O6PbSnSr2 in P21/c, #14 | DFT (r2SCAN) | unit cell volume (Z = 2) 280.1 Å³
Janus SSeSn | PET-OMAD-S+D3(BJ) (machine-learned potential) | volume of the unit cell (3 atoms) 66.82 Å³ | volume per atom 22.27 Å³